{"compound": "orthorhombic Mg2CdTeSe2", "space_group": "Cmc2_1", "method": "r2SCAN+rVV10", "me* (DOS) [m_e]": 0.19, "electron effective density of states (Nc) at room temperature [cm^-3]": 2.1e+18, "energy separation to the next conduction band [eV]": 0.75, "effective mass (holes) [m_e]": 1.4, "hole density-of-states effective mass [m_e]": 1.6, "effective density of states in the valence band at room temperature [cm^-3]": 5.2e+19}
{"compound": "orthorhombic NaMnBrCl2", "space_group": "Cmcm", "method": "r2SCAN+U", "me* (DOS) [m_e]": 3.8, "electron effective density of states (Nc) at room temperature [cm^-3]": 1.9e+20, "energy distance to the next-lowest conduction band with the same spin orientation [eV]": 0.20, "effective mass (holes) [m_e]": 1.5, "hole density-of-states effective mass [m_e]": 4.7, "effective density of states in the valence band at room temperature [cm^-3]": 2.6e+20}